Calculated properties

[DFT (r2SCAN)] Pd15AuSn4 (space group P4/mmm): interband contribution to ε_2 at 0.5 eV = 104, interband contribution to ε_2 at 0.75 eV = 66, interband contribution to ε_2 at 1 eV = 47, interband contribution to ε_2 at 1.25 eV = 46, interband contribution to ε_2 at 1.5 eV = 34, interband contribution to ε_2 at 2 eV = 27